Computed values

Crystal  Symmetry  System  Theory  Mean tensile surface stress (τ$_{11}$ + τ$_{22}$)/2 [N/m]
Ti$_{2}$Ta$_{2}$C$_{3}$ (titanium tantalum carbide)  C2/m  (001) surface, terminated by Ti over C  DFT (r2SCAN)  2.0
rock-salt PbSe  Fm-3m  (210) surface, ending in PbSe over PbSe  r2SCAN+rVV10  0.0
hexagonal NiSe(10-11) slab  P6$_{3}$/mmc  terminated by half a layer of Ni over Se  DFT (r2SCAN)  0.8
intermetallic Zr$_{2}$RuAl$_{3}$(10-10) slab  P6$_{3}$/mmc  terminated by Zr$_{2}$Al over 2 Al  DFT (r2SCAN)  2.7